Calculated properties

NaTmS2O8 [#11], (010) surface, 6.9 Å film
functional: PBEsol
E_surf: 0.31 J/m2

AlAsO4 [P3121], +1.5% biaxial strain in the (0001) plane
functional: HSE06+BSE
binding energy of the first direct exciton: 1.545 eV
lowest optically allowed excitonic transition energy: 5.209 eV
index of refraction n at a wavelength of 589 nm accounting for electron-hole attraction: 1.650
experiment: unstrained AlAsO4 (trigonal, P3121): refractive index 1.596 (at 589.6 nm)

Ti5Nb [P6/mmm]
functional: HISS
remark: doubtful: the cell and its end members may not have kept one structure
ΔH_mix from the P6/mmm end members Ti and Nb: 32.81 meV per atom

TiRhNi2 [I4/mmm], on the lattice of TiRhCu2
functional: MACE-MPA-0 (machine-learned potential)
remark: without LO-TO splitting
highest phonon wavenumber at q = 0 (without LO–TO splitting): 182 cm⁻¹

SrCuAs [#194], at 300 K
functional: r²SCAN
lattice contribution to the thermal conductivity: 5.4 W/m-K
isotope-pure lattice thermal conductivity (LTC): 5.5 W/m-K
κph with boundary scattering for 100 nm grains: 3.9 W/m-K
lattice contribution to the thermal diffusivity: 3.0 mm²/s
constant-volume heat capacity: 1.79 MJ/(m³ K)
heat-capacity-weighted phonon–phonon linewidth in per cent of frequency: 1.4

HfTi3Ga2 [P-3m1]
functional: PBEsol+SOC
electronic DOS in a window of about ±0.2 eV centered on the Fermi energy: 1.071 states/eV per atom

cubic rubidium nickel fluoride, Fe substitutional on Ni (Fe(Ni)), 1 in 6
functional: r²SCAN-L
remark: doubtful: the run may have ended in a false, metastable or unconverged electronic or spin state
net spin magnetization integrated over the cell: 2.012 μB
highest spin moment of any atom: 3.573 μB

LaInSb2 [P4/mmm]
functional: r²SCAN+rVV10
spectral extent of optical hyperbolicity: 0.00 eV
average interband contribution to Im(ε) in the 800–2500 nm range: 40

Pb2HgI4 [#166]
functional: r²SCAN shifted to the HSE06 gap+SOC
theoretical absorption threshold measured from the band-gap energy: 0.08 eV
absorption threshold for vertical transitions at α = 10 μm⁻¹: 2.59 eV
absorption coefficient at 589 nm from direct transitions: 2.5 per μm
theoretical maximum power conversion efficiency of a 0.5 μm thick solar cell from direct absorption: 25.7 %

C5H9NO5Rh [#2]
functional: r²SCAN+rVV10
electron effective mass for density of states calculations: 12 mₑ
effective density of states for electrons at T = 300 K: 1e+21 cm^-3
energy separation to the next conduction band: 0.08 eV
hole DOS effective mass: 27 mₑ
effective valence band density of states (300 K): 3.5e+21 cm^-3
energy offset between the first and second valence bands: 0.03 eV

P63/mmc AlTi4N3(0001) on Pm-3n Cr3Si(111)
functional: r²SCAN+rVV10
work per unit area to separate the interface into two free surfaces: 4.90 J/m2
shortest interatomic distance across the interface: 2.38 Å
work function of AlTi4N3 minus that of Cr3Si: 0.717 eV

CaCdGe [P-62m]
functional: r²SCAN
shear modulus of elasticity: 41.5 GPa
E-modulus: 99.9 GPa
Poisson ratio: 0.20
ρ: 5.43 g/cm3
bulk modulus of elasticity: 55.9 GPa
A^U: 0.01

Sc4Hf3NbN8 [#166]
functional: r²SCAN
cell volume per atom: 11.3 Å^3/atom

Ag3Ga2Al6 [#166]
functional: r²SCAN
theoretical bandgap: 0.00 eV

BaSnSi3O9 [#188]
functional: r²SCAN
NLO coefficient d_powder: 0.41 pm/V
maximum SHG coefficient d for parallel pump and harmonic polarizations: 0.60 pm/V
Miller δ: 0.077 pm/V

CuMg5O6 [C2/m]
functional: r²SCAN
cell volume per atom: 9.3 Å^3/atom

Rb3InP2 [#2]
functional: r²SCAN+rVV10
elastic tensor component C45: 0.0 GPa
elastic tensor component C46: -0.5 GPa
elastic tensor component C56: -1.6 GPa

CrNiRu3 [#11]
functional: r²SCAN
cell volume per atom: 12.8 Å^3/atom

β1-NiZn [P4/mmm]
functional: r²SCAN
bulk modulus B0: 171 GPa

C15H10N2O [#2]
functional: r²SCAN+SOC
r2SCAN band gap with spin-orbit coupling: 3.11 eV

ordered Mg0.25Cd0.75S0.5Te0.5 [#8], (010) surface, 6.5 Å film
functional: PBEsol
surface electron affinity χ: 3.77 eV

Ir2PdZn6 [P-31m]
functional: r²SCAN
N(EF): 0.26 per eV per atom

SrNiPdSb2 [#129]
functional: r²SCAN
spectral extent of optical hyperbolicity: 0.00 eV
average interband contribution to Im(ε) in the 800–2500 nm range: 29

cotunnite-type calcium fluoride
functional: r²SCAN+SOC
valence-band spin-splitting energy: 0.00 meV
spin-splitting parameter α of the valence band: 0.00 eV Å
conduction band spin-splitting energy: 0.00 meV
linear spin-splitting coefficient of the conduction band: 0.00 eV Å